According to HSE06+SOC, holes in trigonal K₂GeF₆ (remark: The holes are so heavy that they may hop rather than move in bands, which the calculation assumes) has a Seebeck coefficient at 900 K and a carrier concentration of 1e+18 cm⁻³ of 942 μV/K, a Seebeck coefficient at 900 K and a carrier concentration of 1e+19 cm⁻³ of 744 μV/K, a Seebeck coefficient at 900 K and a carrier concentration of 1e+20 cm⁻³ of 545 μV/K and a Seebeck coefficient at 900 K and a carrier concentration of 1e+21 cm⁻³ of 346 μV/K. According to HSE06+SOC, electrons as charge carriers in Ag₅InF₈ [C2/m, monoclinic] has a Seebeck coefficient at 900 K and a carrier concentration of 1e+18 cm⁻³ of -545 μV/K, a Seebeck coefficient at 900 K and a carrier concentration of 1e+19 cm⁻³ of -348 μV/K and a Seebeck coefficient at 900 K and a carrier concentration of 1e+20 cm⁻³ of -164 μV/K. According to HSE06+SOC, electrons in Ba2GaGeN [P21/m] has a Seebeck coefficient at 900 K and a carrier concentration of 1e+18 cm⁻³ of 83 μV/K, a Seebeck coefficient at 900 K and a carrier concentration of 1e+19 cm⁻³ of -43 μV/K, a Seebeck coefficient at 900 K and a carrier concentration of 1e+20 cm⁻³ of -219 μV/K and a Seebeck coefficient at 900 K and a carrier concentration of 1e+21 cm⁻³ of -80 μV/K. According to r2SCAN+SOC, holes in Sr₃AlO₄F [I4/mcm, tetragonal] has a Seebeck coefficient at 900 K and a carrier concentration of 1e+18 cm⁻³ of 799 μV/K, a Seebeck coefficient at 900 K and a carrier concentration of 1e+19 cm⁻³ of 600 μV/K, a Seebeck coefficient at 900 K and a carrier concentration of 1e+20 cm⁻³ of 402 μV/K and a Seebeck coefficient at 900 K and a carrier concentration of 1e+21 cm⁻³ of 204 μV/K. According to r2SCAN+SOC, electrons as charge carriers in ReNCl₄ [I4, tetragonal] (remark: The undoped crystal's own electrons and holes change the coefficient by 10 μV/K or more up to 10¹⁹ per cm³ at 900 K, and the second set's often at heavier doping and lower temperature too. Those values hang on the gap, and on giving electrons and holes the same relaxation time. r2SCAN usually makes a gap too narrow. HSE06 gives these bands a gap of 1.87 eV) has a Seebeck coefficient at 900 K and a carrier concentration of 1e+18 cm⁻³ of -306 μV/K, a Seebeck coefficient at 900 K and a carrier concentration of 1e+19 cm⁻³ of -524 μV/K, a Seebeck coefficient at 900 K and a carrier concentration of 1e+20 cm⁻³ of -339 μV/K and a Seebeck coefficient at 900 K and a carrier concentration of 1e+21 cm⁻³ of -148 μV/K. At the r2SCAN+SOC level, electrons as charge carriers in Cu₃AsSe₃S [Cm, monoclinic] (remark: The undoped crystal's own electrons and holes change the coefficient by 10 μV/K or more up to 10²¹ per cm³ at 300 K, up to 10²¹ at 600 K and up to 10²¹ at 900 K, and the second set's often at heavier doping and lower temperature too. Those values, of which some even have their sign reversed, hang on the overlap, and on giving electrons and holes the same relaxation time. r2SCAN can close a real gap. HSE06 gives these bands no gap) shows a Seebeck coefficient at 900 K and a carrier concentration of 1e+18 cm⁻³ of 47 μV/K, a Seebeck coefficient at 900 K and a carrier concentration of 1e+19 cm⁻³ of 47 μV/K, a Seebeck coefficient at 900 K and a carrier concentration of 1e+20 cm⁻³ of 44 μV/K and a Seebeck coefficient at 900 K and a carrier concentration of 1e+21 cm⁻³ of 7 μV/K. At the r2SCAN+SOC level, holes in BaTa₂O₃(PO₄)₂ [R3̄m, rhombohedral] shows a Seebeck coefficient at 900 K and a carrier concentration of 1e+18 cm⁻³ of 823 μV/K, a Seebeck coefficient at 900 K and a carrier concentration of 1e+19 cm⁻³ of 625 μV/K, a Seebeck coefficient at 900 K and a carrier concentration of 1e+20 cm⁻³ of 426 μV/K and a Seebeck coefficient at 900 K and a carrier concentration of 1e+21 cm⁻³ of 227 μV/K. At the r2SCAN+SOC level, electrons in Ba3SrNb2O9 [P63/mmc] shows a Seebeck coefficient at 900 K and a carrier concentration of 1e+18 cm⁻³ of -790 μV/K, a Seebeck coefficient at 900 K and a carrier concentration of 1e+19 cm⁻³ of -592 μV/K, a Seebeck coefficient at 900 K and a carrier concentration of 1e+20 cm⁻³ of -393 μV/K and a Seebeck coefficient at 900 K and a carrier concentration of 1e+21 cm⁻³ of -197 μV/K.